Computed values

PuGeF7 (P21) / r2SCAN+U / E_hull 0.0 meV per atom / calculated density 5.74 g/cm^3
K2MgTe2 (Ibam) / DD-RSH-CAM with spin-orbit coupling / calculated VBM–CBM gap 4.02 eV
Mo2NiRu (P4/mmm) / DFT (r2SCAN) / average volume per atom 13.7 A^3/atom
PdB2O4 (I-42d), Er on Pd's site, site 4a at 0 0 0 / r2SCAN with HSE06 band edges (remark: further charges may be stable; 4f levels left out) / (+1/0) defect level above the top of the valence band 2.19 eV / (+1/0) defect level below the bottom of the conduction band 0.74 eV
orthorhombic HgCdTe₂ (mercury cadmium telluride) (Pna2₁, No. 33), (010) surface plane / r2SCAN+rVV10 / E_surf 0.27 J m⁻²
Ta4Mn3Fe (Pmmm), (001) surface, ending in TaFe over TaMn / DFT (r2SCAN) / work function Φ 4.64 eV
monoclinic ZrV₃O₈ (zirconium vanadium oxide) (Pc, No. 7), temperature: 300 / Boltzmann equation in r2SCAN+U (remark: without scattering by spins) / average lattice thermal conductivity at 300 K (r2SCAN+U) 5.39 W/(m K) / minimum over directions of the lattice thermal conductivity κl at 300 K from Boltzmann transport using r2SCAN with a Hubbard U correction 4.13 W/(m K) / lattice thermal conductivity anisotropy κ_max/κ_min at 300 K (r2SCAN+U, BTE) 1.46
Ca2AcPaSb4 (P2/m) / r2SCAN with spin–orbit coupling / valence-band spin-splitting energy 0.00 meV / valence-band linear Rashba/Dresselhaus spin-splitting coefficient 0.00 eV Å / SOC-induced conduction-band spin splitting 0.00 meV / spin-splitting coefficient αCB 0.00 eV Å
tetragonal WMoGe₄ (tungsten molybdenum germanide) (P4/mmm, No. 123), (110) surface plane, 4.7 Å slab / r2SCAN+SOC / density of states N(E) averaged over approximately EF ± 0.2 eV 0.649 states/eV per atom
KCrO2 (R-3m) / r2SCAN+U / total magnetic moment per atom 0.00 μB per atom
tetragonal Ca₂Ge₇O₁₆ (P4̄b2, No. 117), Cl replacing O (Cl(O)), Wyckoff position 8i (0.07, 0.86, 0.34), at the chemical potential limit that most favours the defect / r2SCAN with HSE06 band edges / defect formation energy of the +1 charge state for EF at the valence band edge -1.99 eV / defect formation energy of the -1 charge state for EF at the valence band edge 6.28 eV
orthorhombic Rb₂LiTiF₆ (rubidium lithium titanium fluoride) (Immm, No. 71) / r2SCAN+U / titanium site moment 0.72 μ_B
tetragonal Rb₃PdF₅ (rubidium palladium fluoride) (P4/mbm, No. 127) / DFT (r2SCAN) / average Bader volume of Rb 25.1 Å^3 / average Bader volume of Pd 20.5 Å^3 / average Bader volume of F 16.1 Å^3
rhombohedral Bi₅Ga₃Cl₁₂ (bismuth gallium chloride) (R3̄c, No. 167), (0001) surface plane, outermost layer Bi, subsurface 3 Cl / r2SCAN+rVV10 / shift of the outer Bi atoms toward the vacuum, relative to the slab midplane -0.21 Å
IrPtGa2 (P4/mmm) / DFT (r2SCAN) / Ir 5d projected DOS at the Fermi level (states/eV per Ir atom) 0.33 / Pt 5d projected DOS at the Fermi level (states/eV per Pt atom) 0.14 / Ga 4s projected DOS at the Fermi level (states/eV per Ga atom) 0.093 / Ga 4p projected DOS at the Fermi level (states/eV per Ga atom) 0.12
tetragonal NaCuC₂ (sodium copper carbide) (P4/mmm, No. 123) / PBEsol+D3 / average volume per atom 16.4 A^3/atom
hexagonal Ru-Rh compound Ru₅Rh (P6̄2m, No. 189) / DFT-PBEsol / ρ × λ parallel to the c axis 5.072 10⁻¹⁶ Ω m²
orthorhombic Ca-Zn-Ga compound Ca₂Zn₅Ga (Cmcm, No. 63) / DFT (r2SCAN) / Ca 3d projected DOS at the Fermi level (states/eV per Ca atom) 0.64 / Zn 3d projected DOS at the Fermi level (states/eV per Zn atom) 0.008 / Ga 4s projected DOS at the Fermi level (states/eV per Ga atom) 0.028 / Ga 4p projected DOS at the Fermi level (states/eV per Ga atom) 0.80
monoclinic La₂Ni₃Si₂ (lanthanum nickel silicide) (C2/m, No. 12) / DFT (r2SCAN) / CIELAB lightness L* 78 / CIE a* 0.00 / CIELAB b* 2 / CIELAB chroma C* 2
pyrope garnet Mg₃Al₂Si₃O₁₂, P replacing Si (P(Si)), at the defect's most favorable μ limit / r2SCAN with HSE06 band edges / defect formation energy of the +1 charge state for EF at the valence band edge -3.62 eV / defect formation energy of the 0 charge state for EF at the valence band edge 2.16 eV / defect formation energy of the -1 charge state for EF at the valence band edge 8.41 eV
stannite Cu2HgSiTe4 (I-42m), Cr on Cu's site, in the growth that favours it most / r2SCAN+rVV10 with HSE06 band edges (remark: further charges may be stable) / defect formation energy of the 0 charge state for EF at the valence band edge 1.55 eV
C15 ZrZn₂ (Fd3̄m, No. 227) / DFT (LDA) / P-wave velocity 5.17 km/s / transverse elastic wave velocity 2.82 km/s / θD 375 K [measured: Debye temperature 327 K (cubic Laves phase, MgCu2 type, polycrystal, calorimetric, at 0 K, zero field)]
AlVO4 (I-4) / DFT (r2SCAN) / E(VB) − E(VB−1) 0.00 eV
tetragonal MgZn₃Se₄ (magnesium zinc selenide) (I4̄2m, No. 121), Al replacing Zn (Al(Zn)), 2b position, fractional coordinates 0, 0, 0.5 / DD-RSH-CAM / (+1/0) defect level above the top of the valence band 3.35 eV / (+1/0) defect level below the bottom of the conduction band 0.03 eV